Simulation summary

Within HSE06, orthorhombic CdKRb$_2$F$_5$ in Immm is found to have a calculated smallest direct gap of 6.27 eV and a calculated band gap in the presence of spin-orbit coupling of 6.00 eV.